Simulation summary

CdSn2S3 in Cmmm was studied in hybrid DFT (HSE06), where its DOS within ~0.4 eV of EF equals 0.082 states/eV per atom.

Within DFT (r2SCAN), Sb1 Sc2 Se1 in Pnma is found to have an electric field gradient Vzz at Sb of -1.45 ×10²¹ V/m², an EFG asymmetry parameter η at the Sb site of 0.03, a magnitude of the Sb quadrupole coupling constant of 19.1 MHz, a highest nuclear quadrupole resonance frequency of antimony of 5.73 MHz, an electric field gradient Vzz at Se of 3.10 ×10²¹ V/m² and an EFG asymmetry parameter η at the Se site of 0.74.